First-principles data

We ran r2SCAN on Li2InBiTe4 (P2/m, No. 10) and found that its conventional cell volume is 229.4 Å³ and its number of formula units Z is 1. When GeSiO4 (P21/c, No. 14) is calculated with PET-OMAD-S (machine-learned potential), the conventional cell volume (12 atoms) is 96.13 Å³. We ran r2SCAN on AcGeSbO6 (P-31c, No. 163) and found that its conventional cell volume (18 atoms) is 249.7 Å³. We ran r2SCAN on silver tetrafluoroaurate (AgAuF4) (I4/mcm, No. 140) and found that its conventional cell volume is 350.3 Å³, its number of formula units Z is 4 and its volume per atom is 14.60 Å³. We ran PBEsol on TiIr2 (Cmmm, No. 65) and found that its conventional cell volume is 171.6 Å³ and its number of formula units Z is 4. We ran r2SCAN on BeInAlSe4 (I-4, No. 82) and found that its conventional cell volume is 337.0 Å³ and its number of formula units Z is 2. When CdIn2SnN4 (I-42m) is calculated with HSE06+D3, the conventional cell volume is 241.3 Å³ and the number of formula units Z is 2. We ran r2SCAN+rVV10 on NiSnSb2S6 (P21/c) and found that its conventional cell volume is 870.0 Å³ and its number of atoms in the cell is 40. When 4H-stannic sulfide is calculated with r2SCAN+D3(BJ), the conventional cell volume is 138.0 Å³ and the number of atoms in the cell is 6. We ran r2SCAN on Mg6MoTe35O78 (P1, No. 1) and found that its conventional cell volume is 1726 Å³ and its number of atoms in the cell is 120. When Sr2BeP2 (Cmc21, No. 36) is calculated with r2SCAN, the conventional cell volume (20 atoms) is 496.0 Å³. We ran r2SCAN on Ti8NiSb2 (C2/m) and found that its conventional cell volume (22 atoms) is 373.6 Å³. We ran r2SCAN on CaBeVN3 (Cc) and found that its conventional cell volume is 307.4 Å³ and its number of formula units Z is 4. We ran r2SCAN+rVV10 on BeSi2O5 (P-1) and found that its conventional cell volume (32 atoms) is 398.4 Å³. When RhAuBi2 (P-3m1, No. 164) is calculated with r2SCAN, the conventional cell volume (Z = 1) is 93.80 Å³. When Ni18SiSb17 (P-62m, No. 189) is calculated with r2SCAN, the conventional cell volume (Z = 1) is 607.3 Å³. We ran PBE on Ta2Cr3Si (P63/mmc, No. 194) and found that its conventional cell volume is 165.4 Å³, its number of atoms in the cell is 12 and its volume per atom is 13.78 Å³. When ScGe3Nb10S20 (C2/m) is calculated with r2SCAN, the conventional cell volume is 1312 Å³ and the number of atoms in the cell is 68. We ran PBEsol on SbRuO3 (P4mm) and found that its conventional cell volume (5 atoms) is 61.81 Å³. When Sr2Pd2Cd (Immm) is calculated with r2SCAN, the conventional cell volume (10 atoms) is 254.3 Å³ and the volume per atom is 25.43 Å³. When cuprite (red copper oxide) is calculated with revTPSS, the conventional cell volume (Z = 2) is 78.03 Å³. When Sc2SnO (R-3m, No. 166) is calculated with MS-PBEl, the conventional cell volume (hexagonal axes, Z = 3) is 204.6 Å³. We ran PET-OMAD-S (machine-learned potential) on Hf4Au4InGa3 (P-43m, No. 215) and found that its conventional cell volume (12 atoms) is 243.2 Å³ and its volume per atom is 20.27 Å³. We ran PBEsol on MgNiCr4O8 (F-43m) and found that its conventional cell volume (Z = 4) is 569.5 Å³.